DFT results

[PET-OMat-S (machine-learned potential)] tetragonal Ca1 Fe1 Mn1 P2 (I-4m2): conventional cell volume (10 atoms) = 147.1 Å³, volume per atom = 14.71 Å³
[r²SCAN] orthorhombic Au4 S3 Tl2 (Pmmn): unit-cell volume (18 atoms) = 443.2 Å³
[r2SCANh] tetragonal Cd1 Ge1 In2 N4 (I-42m): unit cell volume = 226.9 Å³, number of atoms in the cell = 16
[r²SCAN] tetragonal Co2 O5 P1 (I4_1/amd): volume of the conventional unit cell = 343.0 Å³, number of formula units Z = 4, volume per atom = 10.72 Å³
[HSE] stannite-type Cu2ZnSiTe4: volume of the unit cell (Z = 2) = 429.1 Å³, volume per atom = 26.82 Å³
[r²SCAN] tetragonal Sc1 Te1 Zr2 (I-4): cell volume = 736.0 Å³, number of formula units Z = 8, volume per atom = 23.00 Å³
[GGA-PBEsol] hexagonal B8 Lu1 Sc3 (P6/mmm): unit-cell volume (12 atoms) = 121.1 Å³
[GGA-PBEsol] WP (P63/mmc): volume of the conventional unit cell (Z = 2) = 57.02 Å³, volume per atom = 14.25 Å³
[BEEF-vdW] GaAl4N5 (Imm2): volume of the unit cell = 218.1 Å³, number of atoms in the cell = 20, volume per atom = 10.90 Å³
[LDA] trigonal Si1 Sn1 (P-3m1): unit cell volume = 105.4 Å³, number of formula units Z = 2
[SevenNet-0 (machine-learned potential)] monoclinic Fe1 Mn1 Ni3 Pt3 (C2/m): unit-cell volume = 210.8 Å³, number of formula units Z = 2
[GGA-PBEsol] orthorhombic P2 S2 Se1 (Immm): unit-cell volume (10 atoms) = 179.8 Å³, volume per atom = 17.98 Å³